Sr$_{3}$RhTi$_{2}$O$_{9}$(10$\bar{1}$0) surface (No. 164), terminated by a half-occupied layer of O over SrTiO, 2 O and SrRhO by DFT-r2SCAN → mean tensile surface stress (τ$_{11}$ + τ$_{22}$)/2 0.5 N/m
Sr$_{2}$Ca(BO$_{3}$)$_{2}$(11$\bar{2}$) surface (No. 12), terminated by O over SrO by DFT-r2SCAN → mean tensile surface stress (τ$_{11}$ + τ$_{22}$)/2 0.0 N/m
CrO3 (Ama2), (100) surface, ending in half a plane of CrO2 over O by r²SCAN+rVV10 → mean tensile surface stress (τ$_{11}$ + τ$_{22}$)/2 -0.3 N/m
Hf$_{2}$NiP(100) surface (No. 11), terminated by P over Hf by DFT-r2SCAN → mean tensile surface stress (τ$_{11}$ + τ$_{22}$)/2 0.2 N/m